Calculated properties

compound, symmetry, system, method, remark, "Seebeck coefficient (1e+18 cm⁻³ doping, 600 K) [uV/K]", "Seebeck coefficient (1e+19 cm⁻³ doping, 600 K) [uV/K]", "Seebeck coefficient (1e+20 cm⁻³ doping, 600 K) [uV/K]", "Seebeck coefficient (1e+21 cm⁻³ doping, 600 K) [uV/K]"
Ca3Al3TaSi2O14, "P321, No. 150", electrons in the conduction band, r2SCAN + spin-orbit coupling, "The electrons are so heavy that they may hop rather than move in bands, which the calculation assumes", -794, -596, -397, -192